magnesium hafnium oxide (Mg₆HfO₈) in Fm3̄m, no. 225 was studied in PET-OMat-S (machine-learned potential), where its cell volume equals 648.0 Å³, its number of atoms in the cell equals 60 and its volume per atom equals 10.80 Å³.
Within LDA, hafnium titanium selenide (Hf₂TiSe₆) in R3̄, no. 148 is found to have a volume of the unit cell (hexagonal axes) of 596.3 Å³, a number of atoms in the cell of 27 and a volume per atom of 22.09 Å³.
Within r2SCAN+rVV10, O4 S1 Te1 Zr3 in I4mm, no. 107 is found to have a unit cell volume of 273.4 Å³, a number of atoms in the cell of 18 and a volume per atom of 15.19 Å³.
Al3Mo7N12 in P312 was studied in r²SCAN, where its cell volume V equals 218.9 Å³, its number of atoms in the cell equals 22 and its volume per atom equals 9.950 Å³.